{"formula": "SnIn2Zr9", "sg": "#123", "xc": "r2SCAN", "principal component of the electric field gradient at the indium site [×10²¹ V/m²]": 0.07, "(V_xx − V_yy)/V_zz at the In site": 0.00, "absolute value of the nuclear quadrupole coupling constant of indium [MHz]": 1.25, "highest NQR transition frequency for In [MHz]": 0.209, "principal component of the electric field gradient at the tin site [×10²¹ V/m²]": 0.50, "(V_xx − V_yy)/V_zz at the Sn site": 0.00}
{"formula": "Zn4RuHf", "sg": "#216", "xc": "r2SCAN", "principal component of the electric field gradient at the hafnium site [×10²¹ V/m²]": 0.00, "principal component of the electric field gradient at the ruthenium site [×10²¹ V/m²]": 0.00, "principal component of the electric field gradient at the zinc site [×10²¹ V/m²]": -1.01, "(V_xx − V_yy)/V_zz at the Zn site": 0.00, "absolute value of the nuclear quadrupole coupling constant of zinc [MHz]": 2.98, "highest NQR transition frequency for Zn [MHz]": 0.893}
{"formula": "PdTlBr3", "sg": "#15", "xc": "r2SCAN+rVV10", "principal component of the electric field gradient at the thallium site [×10²¹ V/m²]": 9.78, "(V_xx − V_yy)/V_zz at the Tl site": 0.58}
{"formula": "Sn6ScPu", "sg": "#123", "xc": "r2SCAN", "principal component of the electric field gradient at the scandium site [×10²¹ V/m²]": -0.47, "(V_xx − V_yy)/V_zz at the Sc site": 0.03, "absolute value of the nuclear quadrupole coupling constant of scandium [MHz]": 2.50, "highest NQR transition frequency for Sc [MHz]": 0.536}
{"formula": "YCs3Sb2Te6", "sg": "#12", "xc": "r2SCAN+rVV10", "principal component of the electric field gradient at the yttrium site [×10²¹ V/m²]": 1.84, "(V_xx − V_yy)/V_zz at the Y site": 0.04, "principal component of the electric field gradient at the antimony site [×10²¹ V/m²]": -1.23, "(V_xx − V_yy)/V_zz at the Sb site": 0.01, "absolute value of the nuclear quadrupole coupling constant of antimony [MHz]": 16.2, "highest NQR transition frequency for Sb [MHz]": 4.85}
{"formula": "Ru4SmB4", "sg": "#142", "xc": "r2SCAN", "principal component of the electric field gradient at the ruthenium site [×10²¹ V/m²]": -5.66, "(V_xx − V_yy)/V_zz at the Ru site": 0.85, "absolute value of the nuclear quadrupole coupling constant of ruthenium [MHz]": 62.9, "highest NQR transition frequency for Ru [MHz]": 17.1, "principal component of the electric field gradient at the boron site [×10²¹ V/m²]": 0.40, "(V_xx − V_yy)/V_zz at the B site": 0.76}
{"formula": "GaBa4I2Br", "sg": "#10", "xc": "r2SCAN+rVV10", "principal component of the electric field gradient at the gallium site [×10²¹ V/m²]": 7.72, "(V_xx − V_yy)/V_zz at the Ga site": 0.33, "absolute value of the nuclear quadrupole coupling constant of gallium [MHz]": 31.9, "highest NQR transition frequency for Ga [MHz]": 16.3, "principal component of the electric field gradient at the bromine site [×10²¹ V/m²]": -3.56, "(V_xx − V_yy)/V_zz at the Br site": 0.56}
{"formula": "CuPtNi2", "sg": "#65", "xc": "r2SCAN", "principal component of the electric field gradient at the nickel site [×10²¹ V/m²]": -1.41, "absolute value of the nuclear quadrupole coupling constant of nickel [MHz]": 5.53, "highest NQR transition frequency for Ni [MHz]": 2.81, "principal component of the electric field gradient at the copper site [×10²¹ V/m²]": -1.85, "(V_xx − V_yy)/V_zz at the Cu site": 0.39}
{"formula": "Ga2CuPt4Ni", "sg": "#123", "xc": "r2SCAN", "principal component of the electric field gradient at the nickel site [×10²¹ V/m²]": 2.65, "(V_xx − V_yy)/V_zz at the Ni site": 0.00, "absolute value of the nuclear quadrupole coupling constant of nickel [MHz]": 10.4, "highest NQR transition frequency for Ni [MHz]": 5.20, "principal component of the electric field gradient at the copper site [×10²¹ V/m²]": 0.89, "(V_xx − V_yy)/V_zz at the Cu site": 0.00}
{"formula": "BeFe2Ti3", "sg": "#123", "xc": "r2SCAN", "principal component of the electric field gradient at the iron site [×10²¹ V/m²]": -0.26, "(V_xx − V_yy)/V_zz at the Fe site": 0.00, "principal component of the electric field gradient at the beryllium site [×10²¹ V/m²]": 0.11, "(V_xx − V_yy)/V_zz at the Be site": 0.00, "absolute value of the nuclear quadrupole coupling constant of beryllium [MHz]": 0.141, "highest NQR transition frequency for Be [MHz]": 0.071}
{"formula": "Bi4Mg2Sr3Li2", "sg": "#164", "xc": "r2SCAN+rVV10", "principal component of the electric field gradient at the lithium site [×10²¹ V/m²]": 0.21, "(V_xx − V_yy)/V_zz at the Li site": 0.00, "absolute value of the nuclear quadrupole coupling constant of lithium [MHz]": 0.205, "highest NQR transition frequency for Li [MHz]": 0.102, "principal component of the electric field gradient at the magnesium site [×10²¹ V/m²]": -0.053, "(V_xx − V_yy)/V_zz at the Mg site": 0.00}
{"formula": "SnGa4Pt3La2", "sg": "#115", "xc": "r2SCAN", "principal component of the electric field gradient at the lanthanum site [×10²¹ V/m²]": 6.55, "(V_xx − V_yy)/V_zz at the La site": 0.54, "absolute value of the nuclear quadrupole coupling constant of lanthanum [MHz]": 32.6, "highest NQR transition frequency for La [MHz]": 6.78, "principal component of the electric field gradient at the tin site [×10²¹ V/m²]": -16.6, "(V_xx − V_yy)/V_zz at the Sn site": 0.00}
{"formula": "KSrPS4", "sg": "Pnma", "xc": "r2SCAN+rVV10", "principal component of the electric field gradient at the potassium site [×10²¹ V/m²]": 1.83, "(V_xx − V_yy)/V_zz at the K site": 0.25, "absolute value of the nuclear quadrupole coupling constant of potassium [MHz]": 2.67, "highest NQR transition frequency for K [MHz]": 1.35, "principal component of the electric field gradient at the strontium site [×10²¹ V/m²]": -3.47, "(V_xx − V_yy)/V_zz at the Sr site": 0.58}
{"formula": "Na2CuP", "sg": "Cmcm", "xc": "r2SCAN", "principal component of the electric field gradient at the sodium site [×10²¹ V/m²]": -0.54, "(V_xx − V_yy)/V_zz at the Na site": 0.12, "absolute value of the nuclear quadrupole coupling constant of sodium [MHz]": 1.35, "highest NQR transition frequency for Na [MHz]": 0.677, "principal component of the electric field gradient at the copper site [×10²¹ V/m²]": -9.79, "(V_xx − V_yy)/V_zz at the Cu site": 0.23}
{"formula": "GaAgHf", "sg": "#187", "xc": "r2SCAN", "principal component of the electric field gradient at the gallium site [×10²¹ V/m²]": 5.79, "(V_xx − V_yy)/V_zz at the Ga site": 0.00, "absolute value of the nuclear quadrupole coupling constant of gallium [MHz]": 23.9, "highest NQR transition frequency for Ga [MHz]": 12.0}
{"formula": "Sn2Cd2BaNa2", "sg": "#166", "xc": "r2SCAN", "principal component of the electric field gradient at the sodium site [×10²¹ V/m²]": -0.24, "(V_xx − V_yy)/V_zz at the Na site": 0.00, "absolute value of the nuclear quadrupole coupling constant of sodium [MHz]": 0.612, "highest NQR transition frequency for Na [MHz]": 0.306, "principal component of the electric field gradient at the barium site [×10²¹ V/m²]": 0.68, "(V_xx − V_yy)/V_zz at the Ba site": 0.00}
{"formula": "Ac2YLaO6", "sg": "#14", "xc": "r2SCAN", "principal component of the electric field gradient at the actinium site [×10²¹ V/m²]": -35.3, "(V_xx − V_yy)/V_zz at the Ac site": 0.72}
{"formula": "K3LuP2O8", "sg": "#11", "xc": "r2SCAN", "principal component of the electric field gradient at the lutetium site [×10²¹ V/m²]": -17.3, "(V_xx − V_yy)/V_zz at the Lu site": 0.78, "absolute value of the nuclear quadrupole coupling constant of lutetium [MHz]": 1460, "highest NQR transition frequency for Lu [MHz]": 292}
{"formula": "Ca2GeN2", "sg": "#135", "xc": "r2SCAN", "principal component of the electric field gradient at the germanium site [×10²¹ V/m²]": 18.3, "(V_xx − V_yy)/V_zz at the Ge site": 0.31, "absolute value of the nuclear quadrupole coupling constant of germanium [MHz]": 86.8, "highest NQR transition frequency for Ge [MHz]": 14.4}
{"formula": "MgCaBr4", "sg": "#12", "xc": "r2SCAN+rVV10", "principal component of the electric field gradient at the calcium site [×10²¹ V/m²]": 0.97, "(V_xx − V_yy)/V_zz at the Ca site": 0.91, "absolute value of the nuclear quadrupole coupling constant of calcium [MHz]": 0.956, "highest NQR transition frequency for Ca [MHz]": 0.187, "principal component of the electric field gradient at the magnesium site [×10²¹ V/m²]": 0.34, "(V_xx − V_yy)/V_zz at the Mg site": 0.75}
{"formula": "BiGa5Ba5", "sg": "#187", "xc": "r2SCAN", "principal component of the electric field gradient at the bismuth site [×10²¹ V/m²]": -1.72, "(V_xx − V_yy)/V_zz at the Bi site": 0.00, "absolute value of the nuclear quadrupole coupling constant of bismuth [MHz]": 17.6, "highest NQR transition frequency for Bi [MHz]": 2.93}
{"formula": "BaSr2LaPd", "sg": "P4/mmm", "xc": "r2SCAN", "principal component of the electric field gradient at the palladium site [×10²¹ V/m²]": 16.1, "(V_xx − V_yy)/V_zz at the Pd site": 0.00, "absolute value of the nuclear quadrupole coupling constant of palladium [MHz]": 257, "highest NQR transition frequency for Pd [MHz]": 77.2}
{"formula": "Sn3AgCa4", "sg": "#123", "xc": "r2SCAN", "principal component of the electric field gradient at the calcium site [×10²¹ V/m²]": 0.55, "(V_xx − V_yy)/V_zz at the Ca site": 0.51, "absolute value of the nuclear quadrupole coupling constant of calcium [MHz]": 0.542, "highest NQR transition frequency for Ca [MHz]": 0.113, "principal component of the electric field gradient at the silver site [×10²¹ V/m²]": 0.61, "(V_xx − V_yy)/V_zz at the Ag site": 0.00}
{"formula": "NbP", "sg": "#187", "xc": "r2SCAN", "principal component of the electric field gradient at the niobium site [×10²¹ V/m²]": -2.01, "(V_xx − V_yy)/V_zz at the Nb site": 0.00, "absolute value of the nuclear quadrupole coupling constant of niobium [MHz]": 15.5, "highest NQR transition frequency for Nb [MHz]": 2.59, "principal component of the electric field gradient at the phosphorus site [×10²¹ V/m²]": -0.67, "(V_xx − V_yy)/V_zz at the P site": 0.00}